CaCd2Zn2Te5 [R3m, rhombohedral] (uniaxial [0001] strain of -0.75%) was studied in HSE06 hybrid DFT, where its lowest zone-centre optic mode frequency (negative when imaginary) equals 13.22 cm-1.
Within GGA-PBEsol, NiMoO3 [R-3] (-2% biaxial strain in the (0001) plane) is found to have a lowest zone-centre optic mode frequency (negative when imaginary) of 96.49 cm-1.
Cd8S6SeTe [R3m, rhombohedral] (uniaxial [0001] strain of -2%) was studied in r2SCAN meta-GGA, where its lowest zone-centre optic mode frequency (negative when imaginary) equals 16.78 cm-1.
Within DFT-LDA, Ca2SnSe2S [Imm2, orthorhombic] is found to have a lowest zone-centre optic mode frequency (negative when imaginary) of 60.75 cm-1.
Within GGA-PBEsol, Al3Au4Sn [Im-3m, cubic] is found to have a lowest zone-centre optic mode frequency (negative when imaginary) of -52.21 cm-1.
Within PET-MAD-S 1.6 (machine-learned potential), Rb3NaH4Po4 [Imm2, orthorhombic] is found to have a lowest zone-centre optic mode frequency (negative when imaginary) of -159.4 cm-1.
Within r2SCAN meta-GGA, YScIn2N4 [P4mm] (+2% biaxial strain in the (001) plane, other dimensions held) is found to have a lowest zone-centre optic mode frequency (negative when imaginary) of -42.74 cm-1.
Within r2SCAN meta-GGA, La2Pt2Hg [Immm, orthorhombic] (keeping the La2Pt2Zn lattice) is found to have a lowest zone-centre optic mode frequency (negative when imaginary) of 49.78 cm-1.
ordered Ga0.5Al0.5N [P4/mmm, tetragonal] (under 6 GPa pressure) was studied in WC, where its lowest zone-centre optic mode frequency (negative when imaginary) equals 239.0 cm-1.
ordered Ga0.5Al0.5Bi [R3m, rhombohedral] was studied in vdW-DF, where its lowest zone-centre optic mode frequency (negative when imaginary) equals 29.15 cm-1.
Within PET-OMat-S (machine-learned potential), V7Ir [I4/mmm] is found to have a lowest zone-centre optic mode frequency (negative when imaginary) of 148.0 cm-1.
Sc4Se3STe2 [C2, monoclinic] was studied in r2SCAN meta-GGA, where its lowest zone-centre optic mode frequency (negative when imaginary) equals 31.25 cm-1, its orientationally averaged electronic relative permittivity εr,∞ equals 9.359 and its static refractive index n(0) averaged over directions equals 3.059.
Within HSE06 hybrid DFT, Sc3As2S [Immm] (-2% biaxial strain in the (100) plane) is found to have a lowest zone-centre optic mode frequency (negative when imaginary) of 119.8 cm-1.
Within GGA-PBEsol, W2SO5 [P4mm, tetragonal] ((110)-plane biaxial strain: +0.5%) (remark: doubtful: it relaxed to a cell whose proportions differ from the given one's by over 8%) is found to have a lowest zone-centre optic mode frequency (negative when imaginary) of -38.60 cm-1.
Within r²SCAN+D3(BJ), OsOI2 [Immm, orthorhombic] is found to have a lowest zone-centre optic mode frequency (negative when imaginary) of 62.96 cm-1.
beta-lithium antimonide was studied in GGA-PBEsol, where its lowest zone-centre optic mode frequency (negative when imaginary) equals 177.9 cm-1.
Within r2SCAN meta-GGA, ScLiZnAl [F-43m, cubic] is found to have a lowest zone-centre optic mode frequency (negative when imaginary) of 197.3 cm-1, an electron-phonon coupling constant λ of 0.332 and an electronic MFP λe (T = 300 K) of 7.178 nm.
Within DFT-LDA, ZrTi2Se6 [P-3m1, trigonal] is found to have a lowest zone-centre optic mode frequency (negative when imaginary) of 27.16 cm-1.
Ca2AgAuO4 [C2/m, monoclinic] was studied in MACE-MPA-0 (machine-learned potential), where its lowest zone-centre optic mode frequency (negative when imaginary) equals 68.78 cm-1.
Within PET-OMAD-S (machine-learned potential), YZn2In [Cmcm, orthorhombic] is found to have a lowest zone-centre optic mode frequency (negative when imaginary) of 81.32 cm-1.
double perovskite strontium aluminum tantalate (uniaxial [001] strain of +1.2%) was studied in r2SCAN meta-GGA, where its lowest zone-centre optic mode frequency (negative when imaginary) equals 16.21 cm-1.
Within r2SCAN meta-GGA, NaGaIn2Cl6 [R-3, rhombohedral] is found to have a lowest zone-centre optic mode frequency (negative when imaginary) of 37.89 cm-1, an orientationally averaged electronic relative permittivity εr,∞ of 3.702, a static refractive index n(0) averaged over directions of 1.924 and a ne − no of 0.052.
LaTeBr [P4/nmm, tetragonal] (keeping the LaTeCl lattice) was studied in PET-OMAD-S (machine-learned potential), where its lowest zone-centre optic mode frequency (negative when imaginary) equals 45.31 cm-1.
ScLa2Ga3 [P4/mmm, tetragonal] was studied in AM05, where its lowest zone-centre optic mode frequency (negative when imaginary) equals 66.77 cm-1.